Simulation summary

cobalt(III) phosphate (C2/m) by r2SCAN+rVV10 → unit cell volume 112.2 Å³, number of atoms in the cell 12
In3S4 (R-3m) by r2SCAN+rVV10 → cell volume (hexagonal axes, Z = 3) 466.4 Å³
TiGa2 (I4_1/amd) by r2SCAN → unit cell volume (24 atoms) 369.4 Å³, volume per atom 15.39 Å³
AlGaAs2 (P3m1) by PBE → volume of the conventional unit cell 189.2 Å³, number of formula units Z 2
PrInSe2 (Amm2) by HSE06 → cell volume 203.9 Å³, number of formula units Z 2
rocksalt scandium phosphide by sX-LDA → cell volume 146.3 Å³, number of formula units Z 4, volume per atom 18.29 Å³
Sr2TiSnO6 (I4/m) by PBE → cell volume 258.5 Å³, number of atoms in the cell 20
SrCd2As2 (P-3m1) by PBEsol → unit cell volume (5 atoms) 125.7 Å³